DFT results

Compound	Space group	Functional	Result
Cd1 Ir7	Fm-3m	SOGGA	unit cell volume 460.4 Å³; number of formula units Z 4
tetragonal perovskite strontium zirconate	-	LDA	unit cell volume (20 atoms) 267.1 Å³
Cd3 S1 Te2	P-3m1	PBEsol	unit cell volume 147.2 Å³; number of formula units Z 1
NH4Cl (ammonium chloride)	P-43m	r²SCANh	unit cell volume 56.22 Å³; number of atoms in the cell 6
Cu2 Se1 Te1	P21	r²SCAN+rVV10	unit cell volume (8 atoms) 167.8 Å³; volume per atom 20.97 Å³
Ag1 Au1 Cr2 Se4	P-6m2	r2SCAN	unit cell volume (8 atoms) 181.2 Å³; volume per atom 22.65 Å³
B4 Ga1 P5	Cm	GFN1-xTB (tight binding)	unit cell volume 277.0 Å³; number of formula units Z 2
W5Cr	P4/mmm	PBEsol	unit cell volume 89.97 Å³; number of formula units Z 1
In2 Se1 Te1	P4/mmm	rev-vdW-DF2	unit cell volume 105.7 Å³; number of formula units Z 1
ZrSi3CGe3	R3m	r2SCAN	unit cell volume (hexagonal axes, Z = 3) 477.2 Å³
TiCu2Al	P2/m	EAM (force field)	unit cell volume (Z = 1) 59.27 Å³
rock-salt germanium telluride	-	r2SCAN	unit cell volume (Z = 4) 213.5 Å³